Simulation summary

According to DFT (r2SCAN), Y3PdPt8 (space group R3m) has a density of states at the Fermi energy including spin-orbit interaction of 0.76 per eV per atom.
At the vdW-DF-cx level, a neutral Li interstitial in TlFeF6 (space group R-3) (32-atom cell, from the pure elements) (remark: doubtful: it includes the strain energy of another functional's geometry) shows an E_form of -4.03 eV.
At the DFT (r2SCAN) level, RhAuZn₂ (space group P4/mmm, no. 123) shows a nearest-neighbour Rh–Zn distance of 2.60 Å and a nearest-neighbour Au–Zn distance of 2.72 Å.
According to DFT (r2SCAN), ordered Hf₃In₀.₈Al₀.₂ (space group P4/mmm, no. 123) has a heat of formation of -0.20 eV atom⁻¹.
At the DFT (r2SCAN) level, TiFe4Pd (space group F-43m) shows a plasma frequency of 3.16 eV, a √⟨v_F²⟩ of 2.26 ×10⁵ m/s, a product of resistivity and mean free path of 16.1 ×10⁻¹⁶ Ω m² and a spin polarization of the current of 55 %.
According to r²SCAN+rVV10, Cs₈In₂O₇ (space group P2₁/c, no. 14) has a splitting of the top two valence bands of 0.00 eV.
According to HSE06 (on a learned potential's structures, which DFT didn't relax again where its forces were small, with any size correction from that potential's own relaxations, and in HSE06's lattice), Ba₂La₄CuPtO₁₀ (space group Cmmm, no. 65) (remark: here with no correction for the supercell's size) has an activation energy for oxygen migration in all three dimensions by the vacancy mechanism, calculated with HSE06 of 1.15 eV.
According to DFT (r2SCAN), the (101) surface of ZrAu (space group P4/mmm, no. 123) (9.8 Å film) has an average nearest-neighbor distance ⟨d_NN⟩ of 2.944 Å, a film thickness (nucleus to nucleus) of 7.300 Å and a minimum atomic pair distance r_min of 2.916 Å.
According to DFT (r2SCAN), FeIr4Zn2Sn (space group P4/mmm) has a Fe spin moment magnitude (with SOC) of 3.45 Bohr magnetons, an Ir spin moment magnitude (with SOC) of 0.27 Bohr magnetons and a total m_s (with SOC) of 4.45 μB per formula unit.
According to r²SCAN+rVV10, Cu₂CdGeTe₃S (space group Cm, no. 8) (at 300 K) has a force from third-order IFCs as % of that from second-order IFCs at classical thermal displacements of 22, a four-phonon share of heat-carrying phonon scattering in per cent of 15 and an off-diagonal contribution to lattice thermal conductivity in percent of 2.
According to r²SCAN+U, Cs₂MnF₆ (cesium hexafluoromanganate(IV)) (space group Fm-3m, no. 225) has a C11 of 28.1 GPa, a C12 of 14.2 GPa and a C44 of 7.4 GPa.
According to hybrid DFT (HSE06), the complex formed by a Ca substitutional on Hf and an In substitutional on Hf in m-hafnia (remark: the host may rearrange around Ca_Hf–In_Hf(0); the host may rearrange around Ca_Hf(0)) has a binding energy (neutral defects, > 0 is attractive) of 0.91 eV.
According to DFT (r2SCAN), V₂Ga (space group I4/mmm, no. 139) has a Debye temperature Θ_D from the average sound velocity of 505.0 K.
At the DFT (r2SCAN) level, Ti₂Pd₂AlSb (space group I-42d, no. 122) shows a shear modulus of elasticity of 55.5 GPa, an E-modulus of 146 GPa, a Poisson's coefficient ν of 0.32, a theoretical density of 6.78 g/cc, a bulk modulus −V(∂P/∂V) of 131 GPa and an A_U of 0.30.
At the DFT (r2SCAN) level, NaLa₂SbO₆ (space group R-3, no. 148) shows a nearest-neighbour Sb–O distance of 1.98 Å, a nearest-neighbour Na–O distance of 2.28 Å and a nearest-neighbour La–O distance of 2.37 Å.
According to DFT (r2SCAN), Zr₂Ni₆Cu (space group C2/m, no. 12) has a magnetic moment of 0.00 μ_B/atom.
At the DFT (r2SCAN) level, Nb3Ru4Ag (space group I4/mmm) shows a mean atomic volume of 15.6 Å3/atom.
According to HISS, Sr₂IrRhN₂ (space group Pmmm, no. 47) has a mean density of states in a window of roughly ±0.2 eV centred on E_F of 0.231 states/eV per atom.
According to DFT (r2SCAN), AgAs₂ (space group P2₁/c, no. 14) has a C44 of 27.5 GPa, a C55 of 31.6 GPa, a C66 of 24.5 GPa, a C15 of 1.3 GPa, a C25 of -4.7 GPa and a C35 of -15.4 GPa.
According to r²SCAN+rVV10 shifted to the HSE06 gap, K3HoAc2Se6 (space group C2/m) has a refractive index n for 589 nm light polarised normal to (001) of 2.23, a refractive index at 589 nm for light polarized along b of 2.37 and a refractive index for 589 nm light polarised parallel to the a-axis of 2.37.
According to DFT (r2SCAN), CaLaCuGa (space group F-43m, no. 216) has an interband contribution to ε_2 at 0.5 eV of 23, an interband contribution to ε_2 at 0.75 eV of 30, an interband contribution to ε_2 at 1 eV of 28, an interband contribution to ε_2 at 1.25 eV of 19, an interband contribution to ε_2 at 1.5 eV of 14 and an interband contribution to ε_2 at 2 eV of 21.
At the hybrid DFT (HSE06) level, the (101) surface of ordered W₀.₁Mo₀.₉ (space group P4/mmm, no. 123) (9.2 Å film) shows a calculated E_gap of 0.00 eV.
According to DFT (r2SCAN), RbSrCO3F (space group P-6m2) (-1% biaxial strain in the (10-10) plane) has a frequency of the lowest Γ-point optical mode (negative values denote imaginary frequencies) of 90.44 cm⁻¹, an average ε_∞ of 2.325 and a direction-averaged n(0) of 1.525.
According to r²SCAN+rVV10, amorphous Al₀.₅₄B₀.₂₆Si₀.₂O₀.₆₄N₀.₆₄ (remark: a learned potential made the glass) has a longitudinal sound velocity of 8.43 km/s and a v_T of 4.71 km/s.